Computed values

Ir4Ba11O24 (I4_1/a, no. 88) by r2SCAN → ΔE_hull 0.0 meV/atom, cohesion energy 5.23 eV atom⁻¹, mass density 7.02 g/cc, formation energy with SOC -2.183 eV atom⁻¹
Ge3BF9 (P2_1/c, no. 14) by r2SCAN+rVV10 → ΔE_hull 7 meV/atom, cohesion energy 4.52 eV atom⁻¹, mass density 3.67 g/cc
TlVS2O8 (R-3, no. 148) by r2SCAN+U → ΔE_hull 0.0 meV/atom, mass density 4.44 g/cc, formation energy with SOC -1.765 eV atom⁻¹
TiAmSiO5 (Cc, no. 9) by r2SCAN+U → ΔE_hull 0.0 meV/atom, mass density 6.81 g/cc, formation energy with SOC -3.291 eV atom⁻¹
SrCF (C2/m, no. 12) by r2SCAN → ΔE_hull 16 meV/atom, cohesion energy 5.61 eV atom⁻¹, mass density 3.71 g/cc
Ba5Sb2O10 (Cmc2_1, no. 36) by r2SCAN → ΔE_hull 0.0 meV/atom, cohesion energy 5.10 eV atom⁻¹, mass density 6.21 g/cc, formation energy with SOC -2.529 eV atom⁻¹
CdCs2Cl3F (Immm, no. 71) by r2SCAN+rVV10 → ΔE_hull 23 meV/atom, cohesion energy 3.30 eV atom⁻¹, mass density 4.08 g/cc
C15H6F4Hg2N2O (P2_1, no. 4) by r2SCAN+rVV10 → ΔE_hull 440 meV/atom, cohesion energy 5.06 eV atom⁻¹, mass density 3.16 g/cc, formation energy with SOC -0.158 eV atom⁻¹
V2TiCrO10 (P-4m2, no. 115) by r2SCAN+rVV10 → ΔE_hull 88 meV/atom, cohesion energy 5.73 eV atom⁻¹, mass density 3.41 g/cc
ScNiZnO4 (C2/c, no. 15) by r2SCAN+U → ΔE_hull 55 meV/atom, mass density 5.09 g/cc
Tm2HoCs3Se6 (C2/m, no. 12) by r2SCAN+rVV10 (remark: 4f levels left out) → ΔE_hull 1 meV/atom, mass density 6.12 g/cc
MnHgTl2Cl6 (C2/m, no. 12) by r2SCAN+U+rVV10 → ΔE_hull 31 meV/atom, mass density 5.57 g/cc, formation energy with SOC -1.144 eV atom⁻¹
NaCs2GeCl5 (Cmc2_1, no. 36) by r2SCAN+rVV10 → ΔE_hull 67 meV/atom, cohesion energy 3.30 eV atom⁻¹, mass density 3.19 g/cc
CuSe6F2 (P-1, no. 2) by r2SCAN+rVV10 → ΔE_hull 111 meV/atom, cohesion energy 2.96 eV atom⁻¹, mass density 4.81 g/cc
Na2CsSbS4 (I-42m, no. 121) by r2SCAN+rVV10 → ΔE_hull 3 meV/atom, cohesion energy 3.27 eV atom⁻¹, mass density 3.04 g/cc, formation energy with SOC -1.002 eV atom⁻¹
Cs2H2F3Cl (Fmm2, no. 42) by r2SCAN → ΔE_hull 42 meV/atom, cohesion energy 3.42 eV atom⁻¹, mass density 3.51 g/cc
V6CrSb3O24 (R3, no. 146) by r2SCAN+U → ΔE_hull 0.0 meV/atom, mass density 3.47 g/cc, formation energy with SOC -2.104 eV atom⁻¹
NaAlB14 (Imma) by r2SCAN → ΔE_hull 0.0 meV/atom, cohesion energy 5.88 eV atom⁻¹, mass density 2.68 g/cc
3R-WS2 (R3m) by r2SCAN+rVV10 → ΔE_hull 0.0 meV/atom, cohesion energy 5.77 eV atom⁻¹, mass density 7.58 g/cc, formation energy with SOC -0.891 eV atom⁻¹ [measured: density 7.73 g/cm³ (3R); WS2 (P63/mmc): cohesive energy 5.71 eV per atom (heats of formation); WS2 (hexagonal, P63/mmc): formation enthalpy -259.4 kJ/mol, or -0.8962 eV/atom (298 K)]
AuBiTe2 (R-3m, no. 166) by r2SCAN+rVV10 → ΔE_hull 196 meV/atom, cohesion energy 2.83 eV atom⁻¹, mass density 7.18 g/cc, formation energy with SOC 0.085 eV atom⁻¹
C2H8ClNS (P2_1/c, no. 14) by r2SCAN+rVV10 → ΔE_hull 77 meV/atom, cohesion energy 3.68 eV atom⁻¹, mass density 1.40 g/cc
Sc2UCa3P6 (C2/m, no. 12) by r2SCAN → ΔE_hull 32 meV/atom, cohesion energy 4.77 eV atom⁻¹, mass density 3.99 g/cc, formation energy with SOC -1.446 eV atom⁻¹
Co3K2O6 (C2, no. 5) by r2SCAN+U → ΔE_hull 25 meV/atom, mass density 4.53 g/cc
Sr2CmMoO6 (P2_1/c, no. 14) by r2SCAN+U → ΔE_hull 24 meV/atom, mass density 7.06 g/cc, M_tot 0.00 μB per formula unit, formation energy with SOC -2.954 eV atom⁻¹
SrCdMnF6 (P42nm) by r2SCAN+U → ΔE_hull 71 meV/atom, mass density 4.31 g/cc
CuLiO (I4/mmm, no. 139) by r2SCAN → ΔE_hull 0.0 meV/atom, cohesion energy 4.07 eV atom⁻¹, mass density 4.26 g/cc
Rb2KHgF5 (Immm) by r2SCAN → ΔE_hull 64 meV/atom, cohesion energy 3.24 eV atom⁻¹, mass density 4.49 g/cc, formation energy with SOC -2.437 eV atom⁻¹
KU2P3O12 (R-3c, no. 167) by r2SCAN+U → ΔE_hull 0.0 meV/atom, mass density 4.36 g/cc
ZrAg3NaTe4 (P-43m, no. 215) by r2SCAN+rVV10 → ΔE_hull 45 meV/atom, cohesion energy 3.52 eV atom⁻¹, mass density 5.48 g/cc, formation energy with SOC -0.553 eV atom⁻¹
RbAsPo2 (R-3m, no. 166) by r2SCAN+rVV10 → ΔE_hull 162 meV/atom, cohesion energy 2.52 eV atom⁻¹, mass density 6.66 g/cc, formation energy with SOC -0.281 eV atom⁻¹
RbMg2Cl5 (Cmcm) by r2SCAN+rVV10 → ΔE_hull 52 meV/atom, cohesion energy 3.60 eV atom⁻¹, mass density 2.69 g/cc
BaSeS3 (Pnma, no. 62) by r2SCAN+rVV10 → ΔE_hull 35 meV/atom, cohesion energy 3.85 eV atom⁻¹, mass density 3.94 g/cc